Simulation summary

r2SCAN predicts that Pd4Pt5Ge4 (I4/m) has a states at Fermi level with spin-orbit coupling of 0.37 per eV per atom.
r2SCAN gives W2Ti4Ge3C3 (C2/c) a states at Fermi level with spin-orbit coupling of 0.48 per eV per atom.
r2SCAN predicts that Ga2Cu2PtLa (Cmmm) has a states at Fermi level with spin-orbit coupling of 0.54 per eV per atom.
r2SCAN+rVV10 gives HgTl8S4 (R-3m) a states at Fermi level with spin-orbit coupling of 0.006 per eV per atom.
r2SCAN gives SnSc2Y (P4/mmm) a states at Fermi level with spin-orbit coupling of 0.65 per eV per atom.
r2SCAN predicts that AuCa3Ge3 (C2/m) has a states at Fermi level with spin-orbit coupling of 0.23 per eV per atom.
r2SCAN predicts that AlMoHf2 (P4/mmm) has a states at Fermi level with spin-orbit coupling of 0.53 per eV per atom.
r2SCAN gives Ti2Pt9Au (P4/mmm) a states at Fermi level with spin-orbit coupling of 0.68 per eV per atom.
r2SCAN+rVV10 predicts that Ba5Sb9 (Fdd2) has a states at Fermi level with spin-orbit coupling of 0.29 per eV per atom.
r2SCAN predicts that TaVMn4 (F-43m) has a states at Fermi level with spin-orbit coupling of 0.66 per eV per atom and a cohesive energy with spin-orbit coupling of 4.15 eV/atom.
r2SCAN predicts that Ga2AuMg6 (Immm) has a states at Fermi level with spin-orbit coupling of 0.40 per eV per atom.
r2SCAN gives SnSc6Ge2Te3 (C2/m) a states at Fermi level with spin-orbit coupling of 0.16 per eV per atom.
r2SCAN gives Ir5Ru3 (Pmm2) a states at Fermi level with spin-orbit coupling of 0.93 per eV per atom and a cohesive energy with spin-orbit coupling of 6.28 eV/atom.
r2SCAN predicts that HfPTe (Immm) has a states at Fermi level with spin-orbit coupling of 0.05 per eV per atom.
r2SCAN gives Ni2USiC (Cmcm) a states at Fermi level with spin-orbit coupling of 0.80 per eV per atom.
r2SCAN predicts that HfFe6Si6 (P6/mmm) has a states at Fermi level with spin-orbit coupling of 0.35 per eV per atom and a cohesive energy with spin-orbit coupling of 5.10 eV/atom.
r2SCAN gives Th6BSe3S2 (C2/m) a states at Fermi level with spin-orbit coupling of 0.67 per eV per atom.
r2SCAN predicts that Sn2AgBa (Cmcm) has a states at Fermi level with spin-orbit coupling of 0.35 per eV per atom.
r2SCAN predicts that Sc2Ir12P7 (P-6) has a states at Fermi level with spin-orbit coupling of 0.43 per eV per atom and a cohesive energy with spin-orbit coupling of 5.81 eV/atom.
r2SCAN gives Ir3La3Si (C2/m) a states at Fermi level with spin-orbit coupling of 0.49 per eV per atom and a cohesive energy with spin-orbit coupling of 5.90 eV/atom.
r2SCAN gives Ca4NiPt (C2/c) a states at Fermi level with spin-orbit coupling of 0.48 per eV per atom and a cohesive energy with spin-orbit coupling of 3.39 eV/atom.
r2SCAN predicts that Pd5TeSe8 (Cm) has a states at Fermi level with spin-orbit coupling of 0.48 per eV per atom.
r2SCAN gives InCuPtHf (F-43m) a states at Fermi level with spin-orbit coupling of 0.34 per eV per atom.
r2SCAN predicts that ordered Mg0.5Zn1.5Hf (P4/mmm) has a states at Fermi level with spin-orbit coupling of 0.65 per eV per atom and a cohesive energy with spin-orbit coupling of 3.20 eV/atom.
r2SCAN+rVV10 gives Ba2AlSnSe5 (Cmc21) a states at Fermi level with spin-orbit coupling of 0.44 per eV per atom.
r2SCAN+rVV10 predicts that AuAg2BaBr8 (P-1) has a states at Fermi level with spin-orbit coupling of 0.29 per eV per atom.
r2SCAN predicts that BiCoLa4 (C2/c) has a states at Fermi level with spin-orbit coupling of 0.72 per eV per atom.
r2SCAN predicts that Co3Sn2S2 (R-3m) has a states at Fermi level with spin-orbit coupling of 0.24 per eV per atom.
r2SCAN predicts that Ga2Au6Mn (C2/c) has a states at Fermi level with spin-orbit coupling of 0.30 per eV per atom.
r2SCAN gives CaPt6Ga4 (P-6m2) a states at Fermi level with spin-orbit coupling of 0.32 per eV per atom.
r2SCAN gives Sn2In6Co (P-62m) a states at Fermi level with spin-orbit coupling of 0.40 per eV per atom.
r2SCAN predicts that Pt8Ga2As (P4/mmm) has a states at Fermi level with spin-orbit coupling of 0.44 per eV per atom.